Computed values

1. rhombohedral LiRuF6 (R-3): AK13 (remark: other calculations of this phase find no net moment) magnetic moment per formula unit 3.00 μB
2. orthorhombic MoCo5RhGa (Pmmm): DFT (LDA) net magnetic moment 0.00 μB per formula unit
3. monoclinic NaLiScMnSe4 (P2/m): DFT-PBEsol (remark: another spin order may be lower) total spin moment 4.0 μB per formula unit
4. monoclinic HfMnSn2 (Cm): DFT-r2SCAN (remark: the magnetic order is undecided) magnetic moment per formula unit 3.38 μB
5. Rb3I2Cl3 (Cmcm): DFT-PBE net moment 0.00 μB/formula unit
6. Hf4C2NCl2 (P-3m1): r2SCAN+D4 net magnetisation 0.00 μB per formula unit
7. TaIr5Ga2 (I4/mmm): DFT-r2SCAN magnetic moment per formula unit 0.00 μB
8. triclinic Mg2Ru7O18 (P-1): DFT-r2SCAN magnetic moment 0.00 μB per formula unit